Calculated properties

r2SCAN+U run on SrCaFeSnO6 (space group F-43m) finished: unit cell volume (40 atoms) = 487.2 Å³
rev-vdW-DF2 run on HfPtS2Te2 (space group Pm) finished: unit cell volume (6 atoms) = 147.4 Å³, volume per atom = 24.56 Å³
r2SCAN+rVV10 run on orthorhombic Sr3AlSb3 (space group Cmce) finished: cell volume V (Z = 8) = 1907 Å³
DFT (LDA) run on BiSb3Se4Te2 (space group Cm) finished: unit cell volume = 557.3 Å³, number of atoms in the cell = 20